Calculated properties

Ba2Pt4Ga3Sb (barium platinum gallium antimonide) (C222, no. 21) was studied in r²SCAN, where its density of states within about 0.4 eV of the Fermi energy equals 0.388 states/eV per atom.
Within PBEsol, a neutral Ca vacancy (site 1 of 3) in Ca5Mg4Al (P4/mmm) (40-atom cell) is found to have a density of states within about 0.4 eV of the Fermi energy of 0.767 states/eV per atom.